Q: What does PBEsol give for HO<sub>2</sub>Y in P2<sub>1</sub>/m?
A: The volume of the unit cell (Z = 2) is 86.47 Å³.

Task: estimate the r2SCAN+D4 result for GeSbZr in P4/nmm.
Answer: volume of the unit cell 125.9 Å³ and number of formula units Z 2